Simulation summary

r2SCAN+SOC predicts that electron transport in elpasolite HoNaCs2Cl6 has a S at carrier concentration 1e+18 cm⁻³ and T = 300 K of -614 μV K⁻¹, a S at carrier concentration 1e+19 cm⁻³ and T = 300 K of -417 μV K⁻¹, a S at carrier concentration 1e+20 cm⁻³ and T = 300 K of -228 μV K⁻¹ and a S at carrier concentration 1e+21 cm⁻³ and T = 300 K of -89 μV K⁻¹.
r2SCAN meta-GGA gives Mn2VTa (Pmma) a m(Ta) of -0.30 Bohr magnetons and a m(V) of -1.58 Bohr magnetons.
r2SCAN with HSE06 band edges predicts that an O self-interstitial in VAlO4 (P-1) has a (+3/+2) defect level above the top of the valence band of 0.22 eV, a (+3/+2) defect level below the bottom of the conduction band of 4.50 eV, a (+2/+1) defect level above the top of the valence band of 0.53 eV, a (+2/+1) defect level below the bottom of the conduction band of 4.19 eV, a (+1/0) defect level above the top of the valence band of 1.18 eV and a (+1/0) defect level below the bottom of the conduction band of 3.54 eV.
r2SCAN meta-GGA gives ScPdZn (Cmcm) a C11 of 187 GPa, a C12 of 88.5 GPa, a C13 of 93.6 GPa, a C22 of 151 GPa, a C23 of 78.4 GPa and a C33 of 178 GPa.
r2SCAN meta-GGA predicts that Ta2Ni9Zn (P4/mmm) has an unscreened Drude plasma energy of 2.24 eV, a lowest bare plasma energy over all polarisations of 1.82 eV, a first (lowest) plasmon energy of 16.24 eV, an absorptance averaged over the solar spectrum in the opaque limit of 37 %, a daylight transmission at 10 nm thickness of 12 % and a spectral width of the indefinite-permittivity range of 0.00 eV.
r2SCAN meta-GGA predicts that PtAgGa2 (Pmc21) has a compression modulus of 108 GPa.
HSE06+SOC gives holes in Ba2HfTiO6 (P4mm) a S at carrier concentration 1e+18 cm⁻³ and T = 600 K of 718 μV K⁻¹, a S at carrier concentration 1e+19 cm⁻³ and T = 600 K of 520 μV K⁻¹, a S at carrier concentration 1e+20 cm⁻³ and T = 600 K of 323 μV K⁻¹ and a S at carrier concentration 1e+21 cm⁻³ and T = 600 K of 140 μV K⁻¹.
r2SCAN meta-GGA predicts that Al4La (Imma) has an occupation n_5d per La atom of 2.7, a lanthanum 5d band centre (filled states only, Fermi level at zero) of -2.27 eV, an occupation n_4f per La atom of 0.1, a lanthanum 4f band centre (filled states only, Fermi level at zero) of -1.46 eV, an occupation n_3p per Al atom of 2.0 and an aluminum 3p band centre (filled states only, Fermi level at zero) of -3.37 eV.
r2SCAN meta-GGA predicts that Y2Ir3ZnGe4 (P-4m2) has an Ir–Ge nearest-neighbor distance of 2.40 Å, a Zn–Ge nearest-neighbor distance of 2.53 Å and an Y–Ge nearest-neighbor distance of 3.18 Å.
r2SCAN+U predicts that CrRhO4 (Cmmm) has a ΔE_f of -1.56 eV per atom.
r2SCAN meta-GGA predicts that Zr2O (P42/mnm) has a real part of the dielectric constant at a wavelength of 633 nm of 7.4 and an imaginary part of the dielectric constant at a wavelength of 633 nm of 19.
rVV10 gives a neutral S-on-W antisite in NbWMoS6 (P3m1) (36-atom cell) a mean density of states in a window of roughly ±0.4 eV centred on E_F of 0.380 states/eV per atom.
SCAN+rVV10 gives SnMnCrO6 (P312) (remark: doubtful: it includes the strain energy of another functional's geometry) a ΔE_f of -2.07 eV per atom.
r2SCAN meta-GGA predicts that WCsAsO6 (Ima2) has a W–O nearest-neighbor distance of 1.81 Å, an As–O nearest-neighbor distance of 1.82 Å and a Cs–O nearest-neighbor distance of 3.01 Å.
r2SCAN meta-GGA predicts that a random alloy of Ga0.625Cu0.375N (P63mc) has a heat of mixing of 100.4 meV per atom, an alloy interaction parameter of 0.857 eV per shared site, a net spin magnetic moment per atom of 0.09 μB/atom, a mass density of 6.02 g/cm³ and an excess volume over the linear Vegard interpolation between end members of 1.2 %.
WC predicts that the (110) surface of Ca2BiAs (P4/mmm) (12.5 Å film) (remark: doubtful: it includes the strain energy of another functional's geometry) has a surface energy σ of 0.55 J m-2.